First-principles data

Crystal, System, Method, E(d = 3.61 Å) − E(nearest pair) for q = +2 (lowest found) [eV]
c-boron nitride, complex formed by O replacing N and O replacing N, r2SCAN, -0.21